Computed values

## YCa5S6 (space group C2/m)
DFT (r2SCAN) results
minimum Y–S interatomic distance: 2.78 angstrom
minimum Ca–S interatomic distance: 2.82 angstrom

## Al10Cu2MoW3 (space group P4/mmm), +1% biaxial strain in the (001) plane
hybrid DFT (HSE06) results
calculated E_gap: 0.00 eV

## Al4Pd5Ta (space group P4/mmm)
DFT (r2SCAN) results
spectral extent of optical hyperbolicity: 0.00 eV
absorptive part ε2 of the interband dielectric function averaged from 800 to 2500 nm: 22

## Cr3Mo (space group Fm-3m)
DFT (r2SCAN) results
saturation magnetic polarisation Js: 0.017 T
spin polarization at the Fermi level: 4 %

## C6H4BaN2O5 (space group P-1)
r2SCAN+rVV10 results
bulk modulus: 27 GPa

## IrTi3N (space group Cmcm)
DFT (r2SCAN) results
modulus of rigidity: 113 GPa
elastic modulus (E): 290 GPa
Poisson coefficient: 0.28
volumetric mass density: 8.65 g/cm³
bulk modulus under hydrostatic loading: 217 GPa
universal elastic anisotropy index: 0.15

## AuSn3 (space group I-42m)
DFT (r2SCAN) results
minimum Au–Sn interatomic distance: 2.82 angstrom

## SrMo2O16P4 (space group P21/c)
r2SCAN+U and HSE06 results
electronic part of the relative permittivity (εel): 3.07
ionic dielectric constant ε_ion: 5.49
refractive index (RI): 1.75
birefringence Δn: 0.045
below-gap reflectance: 0.075
electronic polarizability αe: 28.6 Å³ per formula unit

## Ga3IrLa4 (space group Pmm2)
DFT (r2SCAN) results
interband part of Im ε(ω) at a photon energy of 0.5 eV: 67
interband part of Im ε(ω) at a photon energy of 0.75 eV: 51
interband part of Im ε(ω) at a photon energy of 1 eV: 35
interband part of Im ε(ω) at a photon energy of 1.25 eV: 28
interband part of Im ε(ω) at a photon energy of 1.5 eV: 24
interband part of Im ε(ω) at a photon energy of 2 eV: 20

## Nd7O17Se4Cl3 (space group P-1)
DFT (r2SCAN) results
2p-projected electron count per O site in the occupied bands: 4.9
centroid of the occupied O 2p PDOS (E_VBM = 0): -2.15 eV

## epsilon-silver vanadium oxide
DFT (r2SCAN) results
E_hull: 4 meV/atom
E_coh: 5.39 eV/atom
volumetric mass density: 4.86 g/cm³

## InNb6Si (space group F4132)
isotropic Eliashberg theory in PBEsol results
isotropic Migdal–Eliashberg critical temperature: 25.2 K

## PuU3Rb2O12 (space group R-3m)
r2SCAN+U results
E_hull: 72 meV/atom
volumetric mass density: 6.17 g/cm³

## VMn3Co4 (space group I4/mmm)
DFT (r2SCAN) results
modulus of rigidity: 116 GPa
elastic modulus (E): 285 GPa
Poisson coefficient: 0.23
volumetric mass density: 7.92 g/cm³
bulk modulus under hydrostatic loading: 178 GPa
universal elastic anisotropy index: 0.38

## Y2La3Mg (space group P4/mmm), -0.75% uniaxial strain along [110]
MACE-MPA-0 (machine-learned potential) results
average volume per atom: 33.8 Å^3/atom

## Cd3IrTa4 (space group Pmmm)
DFT (r2SCAN) results
volumetric mass density: 14.65 g/cm³
mean nearest-neighbour distance: 2.851 angstrom
a-axis lattice constant: 4.151 angstrom
lattice parameter b: 4.256 angstrom
c: 8.041 angstrom
average Cd-site bond length (12 nearest neighbors): 2.945 angstrom